DFT results

rhombohedral GdNa2KBr6 in R3
functional: r2SCAN+rVV10
energy above hull (E_hull): 33 meV per atom
cohesion energy: 3.59 eV per atom
D_calc: 3.70 g/cc

Mg2ZnSe2S in Cmc21
functional: r2SCAN meta-GGA
Raman shift of the strongest line: 225 cm⁻¹
percent area of the most intense Raman band: 17
Raman scattering efficiency S of the strongest mode: 17 ×10⁻⁹ per cm per sr
total Raman efficiency S_tot: 100 ×10⁻⁹ per cm per sr
average high-frequency dielectric constant ε∞: 4.62

monoclinic Sr2MnP3O11 in P2_1/c
functional: r2SCAN+U
electric field gradient (EFG) Vzz at manganese nuclei: -2.74 ×10²¹ V/m²
Mn quadrupolar asymmetry parameter ηQ: 0.16
magnitude of CQ(Mn): 21.9 MHz
Mn NQR frequency ν_NQR (highest line): 6.52 MHz

orthorhombic Ca2SrPo3 in Immm
functional: r2SCAN+rVV10 shifted to the HSE06 gap
calculated optical absorption onset relative to Eg: 0.36 eV
absorption threshold for vertical transitions at α = 10 μm⁻¹: 2.91 eV
direct absorption coefficient at 589 nm: 0.00 per μm
limiting efficiency of a 0.5-micrometre-thick solar cell based on the direct absorption spectrum: 10.8 %

hexagonal CuLaAs in P-6m2
functional: DFT-LDA
atomic volume: 20.3 Å³ per atom

orthorhombic AlCo6Hf5 in Immm
functional: r2SCAN meta-GGA
magnitude of the Hf spin magnetic moment with spin-orbit coupling: 0.18 Bohr magnetons
magnitude of the Co spin magnetic moment with spin-orbit coupling: 1.28 Bohr magnetons
total spin magnetization with SOC: 5.12 μB per formula unit

hexagonal CuLa3SiS7 in P6_3, P dopant on a Si site (P(Si))
functional: HSE06 hybrid DFT
(1-/1+) transition level above the valence band: 2.14 eV
(1-/1+) transition level below the conduction band: 0.54 eV

In0.0625Al0.25Ga0.6875N/GaN on GaN(0001)
functional: HSE06 with spin–orbit coupling
remark: this method failed a lab check: barrier for holes
Ev(first layer) - Ev(second layer): -0.144 eV

hexagonal Al9Ag6La2 in P6/mmm
functional: r2SCAN meta-GGA
reflectivity (450 nm): 57 %
reflectivity (550 nm): 61 %
reflectivity (633 nm): 62 %
reflectivity (650 nm): 62 %

monoclinic ZnPdRhLa2 in P2_1/m
functional: r2SCAN meta-GGA
electric field gradient (EFG) Vzz at rhodium nuclei: -16.8 ×10²¹ V/m²
Rh quadrupolar asymmetry parameter ηQ: 0.48
electric field gradient (EFG) Vzz at palladium nuclei: -8.97 ×10²¹ V/m²
Pd quadrupolar asymmetry parameter ηQ: 0.87
magnitude of CQ(Pd): 143 MHz
Pd NQR frequency ν_NQR (highest line): 38.7 MHz

VW in P21/m
functional: r2SCAN meta-GGA
400–700 nm absorption cross section per volume of a sphere in water in the small-particle limit: 11 μm²/μm³
700–1350 nm absorption cross section per volume of a sphere in water in the small-particle limit: 4.5 μm²/μm³

hexagonal AlMnSm3S7 in P6_3
functional: r2SCAN meta-GGA
effective mass of electrons: 2.80 m_e